Simulation summary

Crystal, Symmetry, System, Theory, Remark, Result
P42/mnm MgSb2O6(100) on P42/mnm SnO2(100), -, -, r2SCAN+rVV10 with HSE06 band edges, -, valence offset (film less substrate) -0.119 eV; conduction offset (film less substrate) 0.300 eV
SrLa5Ni2N6, P4mm, -, r²SCAN, -, volume 17.7 Å³ per atom
CuSiO3 (copper metasilicate), Pmma, (001) in-plane biaxial strain of -0.5%, SevenNet-0+D3(BJ) (machine-learned potential), not the ground state, "energy relative to the unstrained cell 0.256 meV/atom; mean in-plane stress, positive in tension -0.721 GPa"
V2Cr2C3(10-17) slab, R-3m, -, r²SCAN, -, surface energy 1.67 J/m²
Zr5Ru(110) slab, P4/mmm, slab thickness = 4.6 Å, r²SCAN, -, surface energy 1.53 J/m²
AgIn2Se4, P-42m, -, r2SCAN+rVV10, -, "band centre from the Fermi level (filled shells, Se 4p) -2.28 eV"
Y2ZnS4 thiospinel, -, -, r2SCAN+rVV10, -, net moment 0.00 μB per atom
Mn4Pd3Cu, P4/mmm, -, PET-OMat-S (machine-learned potential), not the ground state, shear modulus (Hill average) 32.97 GPa; Young's modulus (Hill average) 90.70 GPa; elastic constant C11 133.6 GPa; elastic constant C12 109.2 GPa; elastic constant C13 118.7 GPa; elastic constant C33 132.4 GPa
Pa2NiSi3, Pmm2, -, HSE06, -, calculated band gap 0.00 eV
Ba3W2O9(11-23) on a Lu2Si2O7(010) substrate, -, -, r2SCAN+rVV10, -, work of separation 1.24 J/m²; shortest distance across 2.01 Å; interface dipole 0.529 eV
Sc3Ir3Ge2B, P-62m, 193Ir Mössbauer effect, r²SCAN, -, isomer shift against Ir metal (Ir) 0.07 mm/s
CaAu2GaGe, P4/nmm, "neutral Ge vacancy, 30-atom host supercell, chemical potentials taken from the elemental phases", r²SCAN, -, defect formation energy 1.04 eV
Ti2N2S, I4/mmm, -, SG4, without LO-TO splitting, top optical phonon 651 cm⁻¹
BaMg2Bi2, P-3m1, -, r2SCAN+rVV10 and r2SCAN, -, electron Frohlich coupling 0.614; electron polaron binding 12 meV; electron polaron mass 0.37 m_e; hole Frohlich coupling 0.511; hole polaron binding 9.7 meV; hole polaron mass 0.36 m_e
CdZn4Se4S, Imm2, "substitutional Li impurity at the Cd site, under the most favorable growth conditions for the defect", r2SCAN with HSE06 band edges, further charges may be stable, formation energy with Fermi level at valence band top (charge +1) 1.57 eV; formation energy with Fermi level at valence band top (charge 0) 0.85 eV; formation energy with Fermi level at valence band top (charge -1) 1.08 eV
Cu2Au6Al, Fmmm, -, r²SCAN, -, resistivity times mean free path along worst axis 11.6 ×10⁻¹⁶ Ω m²